Simulation summary

Compound, Symmetry, Case, expt., Theory, Remark, Result
MgZrIrIn, F-43m, -, -, DFT (r2SCAN), signs depend on the cell's orientation, electrons' part of the Pockels coefficient (r41) 0.34 pm/V
Fe2TiO4, Imma, -, "Fe2TiO4 (spinel, Fd-3m): saturation moment per atom = 0.0514 μB", PBE+D3, D3 may have made this false, magnetic moment 0.0 μB/atom
MgGa2, P63/mmc, "(10-10) surface, ending in half a plane of Mg over Ga", -, DFT (r2SCAN), -, surface energy 0.9 J/m2
C16H22O10Pb2, P-1, -, -, hybrid DFT (HSE06), -, calculated band gap 4.5 eV
C6H12N2O5, C2/c, -, -, r2SCAN+rVV10, -, mean Bader charge (C) 1.04 e; mean Bader charge (H) 0.20 e; mean Bader charge (O) -1.20 e; mean Bader charge (N) -1.33 e
FeCoNi6, Cmcm, +0.5% biaxial strain in the (010) plane, -, hybrid DFT (HSE06), -, density of states within about 0.4 eV of the Fermi level 0.299 states/eV per atom; spin polarisation near the Fermi level -29.54 %; largest spin moment on one atom 3.410 μB
LaRh2Ge2, I4/mmm, -, -, DFT (r2SCAN), -, colour CIELAB (L*) 72; colour CIELAB (a*) 5; colour CIELAB (b*) -4; colour CIELAB (C*) 6
Sr2CuF6, Pba2, -, -, r2SCAN+U, -, mean Bader charge (Sr) 1.73 e; mean Bader charge (Cu) 1.42 e; mean Bader charge (F) -0.81 e
Sr2CaWO6 (10-1), P2_1/c, O termination above O and O, -, DFT (r2SCAN), -, outer atoms move out from slab middle (O) -0.32 Å
TiGaB, P-6m2, -1% biaxial strain in the (0001) plane, -, DFT-PBEsol, -, lattice constant a 3.485 Å; lattice constant c 3.357 Å; density 6.037 g/cm³; mean distance to the nearest neighbour 2.215 Å; shortest distance from Ti to its first shell of neighbours 2.620 Å; longest distance from Ti to its first shell of neighbours 2.620 Å
CoSn2, Fm-3m, +0.5% biaxial strain in the (001) plane, -, MACE-MPA-0 (machine-learned potential), -, "energy relative to the unstrained cell 0.546 meV/atom; mean in-plane stress, positive in tension 0.886 GPa"
Cr2TaNbC4, P2/m, -, -, HISS, -, density of states within about 0.4 eV of the Fermi level 0.130 states/eV per atom; spin polarisation near the Fermi level 14.26 %; largest spin moment on one atom 2.609 μB
BaCe2ZnP4, Cmcm, -, -, hybrid DFT (HSE06), -, calculated band gap 0.9 eV
Sn(OH)Br, C2/m, -, -, r2SCAN+rVV10, -, "electrons per atom (filled shells, Sn 5s) 1.8; band centre from the valence band top (filled shells, Sn 5s) -4.48 eV; electrons per atom (filled shells, Sn 5p) 1.1; band centre from the valence band top (filled shells, Sn 5p) -3.47 eV; electrons per atom (filled shells, O 2p) 5.0; band centre from the valence band top (filled shells, O 2p) -5.11 eV"
Li2CaOS, P4/mmm, -, -, MS-PBEl, -, volume 15 Å³/atom
K2LiVO4, P2_1, -, -, hybrid DFT (HSE06), -, calculated band gap 5.6 eV